Calculated properties

[DFT-LDA] MoPbF₆ (space group P312): cell volume V (Z = 1) = 122.2 Å³
[DFT (PBEsol)] CsS (space group P6̄m2): cell volume V = 148.8 Å³, number of atoms in the cell = 4
[PET-OMat-S (machine-learned potential)] Hg4STe3 (space group P-43m): cell volume V = 274.5 Å³, number of formula units Z = 1, volume per atom = 34.31 Å³
[r2SCAN meta-GGA] IrNaO₃ (space group R3̄c): cell volume V (hexagonal axes) = 323.7 Å³, number of atoms in the cell = 30, volume per atom = 10.79 Å³
[SevenNet-l3i5 (machine-learned potential)] Al₇CoTa₂Ti₂ (space group Imm2): cell volume V (Z = 2) = 369.1 Å³, volume per atom = 15.38 Å³
[r2SCAN meta-GGA] Au₂KFrTe₂ (space group P3̄m1): cell volume V (Z = 1) = 208.1 Å³
[r2SCAN meta-GGA] Sc₂RuBi₃O₉ (space group P3̄m1): cell volume V (15 atoms) = 197.6 Å³, volume per atom = 13.17 Å³
[r2SCAN+rVV10] wolframite-type WMgO₄: cell volume V = 129.8 Å³, number of formula units Z = 2, volume per atom = 10.82 Å³
[r2SCAN meta-GGA] Nb3Ru4Al (space group R-3m): cell volume V (hexagonal axes, 24 atoms) = 363.5 Å³
[r2SCAN+rVV10] MoCo₄Ta₅ (space group P4/mmm): cell volume V (Z = 1) = 144.0 Å³
[DFT-LDA] Ge₃Si₂C (space group P3m1): cell volume V (Z = 1) = 107.7 Å³
[DFT (PBEsol)] Al₄GaSb₅ (space group I4̄m2): cell volume V = 583.9 Å³, number of formula units Z = 2